Calculated properties

crystal; space group; functional; result
C4H8Cl3MnN; Cmc21, orthorhombic; r²SCAN+rVV10; volume of the unit cell (68 atoms) 792.9 Å³
TaRhBa2O6; P-3m1, trigonal; r2SCAN; "volume of the unit cell 151.0 Å³; number of atoms in the cell 10; volume per atom 15.10 Å³"